Calculated properties

monoclinic Sc₆Si₂SnTe₃ [C2/m, monoclinic] by DFT-r2SCAN => cell volume (24 atoms) 577.3 Å³, volume per atom 24.05 Å³
tetragonal hafnium telluride (HfTe) [I4₁md, tetragonal] by BLYP => unit cell volume (Z = 4) 201.9 Å³, volume per atom 25.24 Å³
BeZnSe2 [Pmc21] by PET-MAD-S 1.6+D3(BJ) (machine-learned potential) => conventional cell volume 156.0 Å³, number of atoms in the cell 8, volume per atom 19.50 Å³
Mg2GeSiAs4 [I-4] by DFT-r2SCAN => unit cell volume (16 atoms) 384.3 Å³
tetragonal Bi₂KMg₄Sb [P4/mmm, tetragonal] by PBEsol+D3(BJ) => volume of the unit cell (8 atoms) 231.3 Å³
orthorhombic Br₂F₂KRb [Cmcm, orthorhombic] by DFT-r2SCAN => conventional cell volume 609.0 Å³, number of formula units Z 4, volume per atom 25.38 Å³
trigonal CoAgCuPd intermetallic [P3m1, trigonal] by DFT-PBEsol => unit cell volume (12 atoms) 177.6 Å³, volume per atom 14.80 Å³
NaLaHf2O6 [I-42m] by MACE-MPA-0 (machine-learned potential) => unit cell volume 269.6 Å³, number of formula units Z 2
orthorhombic gallium arsenide (GaAs) [Pnnm, orthorhombic] by DFT-r2SCAN => cell volume V (Z = 12) 554.6 Å³
orthorhombic Ba₂Au₃Ga intermetallic [Pmm2, orthorhombic] by DFT-PBEsol => cell volume V 161.9 Å³, number of atoms in the cell 6
cubic BaFeO₃ by WC => unit cell volume 59.32 Å³, number of formula units Z 1, volume per atom 11.86 Å³
tetragonal NbW₄ intermetallic [I4/mmm, tetragonal] by SevenNet-0 (machine-learned potential) => unit cell volume (Z = 2) 166.2 Å³, volume per atom 16.62 Å³
Hf4Ag3AuCu16 [P-43m] by DFT-PBEsol => unit-cell volume (Z = 1) 323.0 Å³, volume per atom 13.46 Å³
α-NiS [P63/mmc] by vdW-DF2 => volume of the conventional unit cell 61.80 Å³, number of formula units Z 2
Ti3HfCu2 [P4/mmm] by DFT-HSE06 => unit cell volume 98.31 Å³, number of formula units Z 1
cubic PbZrO3 [Pm-3m] by PBE+rVV10L => conventional cell volume 72.65 Å³, number of formula units Z 1, volume per atom 14.53 Å³
rhombohedral EuHO [R3̄m, rhombohedral] by PET-OMat-S (machine-learned potential) => conventional cell volume (hexagonal axes, Z = 6) 254.0 Å³
pure-silica chabazite (O₂Si) [R3̄m, rhombohedral] by r²SCAN+rVV10 => cell volume V (hexagonal axes) 2367 Å³, number of atoms in the cell 108
Al5PAs4 [I-4] by DFT-PBEsol => cell volume 448.0 Å³, number of formula units Z 2
tetragonal gadolinium copper arsenide (Gd₂Cu₆As₅) [I4/mmm, tetragonal] by PBE+U => cell volume V 456.0 Å³, number of atoms in the cell 26
chalcopyrite N₂SiZn by DFT-r2SCAN => conventional cell volume (Z = 4) 163.6 Å³, volume per atom 10.23 Å³
rhombohedral ordered Ge₀.₁₈₇₅Si₀.₈₁₂₅ [R3m, rhombohedral] by PET-OMat-S (machine-learned potential) => volume of the conventional unit cell (hexagonal axes) 1006 Å³, number of atoms in the cell 48
triclinic cobalt rhodium antimonide (CoRh₃Sb₈) [P1, triclinic] by DFT-PBEsol => volume of the conventional unit cell (12 atoms) 253.6 Å³, volume per atom 21.13 Å³
cubic magnesium indium sulfide (MgIn₂S₄) [Fd3̄m, cubic] by r²SCAN+rVV10 => volume of the unit cell 1247 Å³, number of formula units Z 8
cubic calcium iron iodide (Ca₂FeI₆) [Fm3̄m, cubic] by DFT (LDA) => conventional cell volume (36 atoms) 1099 Å³
monoclinic O₆Si₂V [C2/c, monoclinic] by r²SCAN+U => unit cell volume 409.0 Å³, number of atoms in the cell 36, volume per atom 11.36 Å³
wurtzite InAs [P63mc] by DFT-r2SCAN => cell volume 113.4 Å³, number of formula units Z 2
orthorhombic CNVZr [Pmma, orthorhombic] by HSE03+SOC => conventional cell volume (Z = 2) 84.75 Å³
black P by DFT-PBE => conventional cell volume 170.7 Å³, number of atoms in the cell 8, volume per atom 21.34 Å³
monoclinic titanium vanadium oxide (Ti₃V₂O₉) [C2/c, monoclinic] by DFT-HSE06 => volume of the unit cell (Z = 4) 574.6 Å³
monoclinic barium copper chromium fluoride (BaCuCrF₇) [C2, monoclinic] by r²SCAN+U => volume of the unit cell (Z = 4) 519.2 Å³, volume per atom 12.98 Å³
LN-type O₃SnZn by DFT-r2SCAN => unit cell volume (hexagonal axes, 30 atoms) 337.8 Å³